Simulation summary

Compound, Symmetry, Theory, Volume of the unit cell [Å³], Number of formula units Z
LiI3O8, P-4, r2SCAN meta-GGA, 355.1, 2